DFT results

Task: estimate the r²SCAN result for rhombohedral In4 Mg1 Mn1 S8 (space group R3m, no. 160) (300 K).
Answer: median free path (heat carriers) 140 nm, median speed (heat carriers) 2.8 km/s and median lifetime (heat carriers) 45 ps

Q: What does r²SCAN give for Ba2Pt3O8 (space group R-3m) (at 300 K)?
A: The median free path (heat carriers) is 59 nm, the median speed (heat carriers) is 2.3 km/s and the median lifetime (heat carriers) is 23 ps.

Q: What does r²SCAN give for orthorhombic scandium sesquiselenide (space group Immm, no. 71) (300 K)?
A: The median free path (heat carriers) is 37 nm, the median speed (heat carriers) is 2.5 km/s and the median lifetime (heat carriers) is 15 ps.

Task: estimate the r²SCAN result for AgMgP2O7 (space group C2) (at 300 K).
Answer: median free path (heat carriers) 13 nm, median speed (heat carriers) 3.2 km/s and median lifetime (heat carriers) 4.3 ps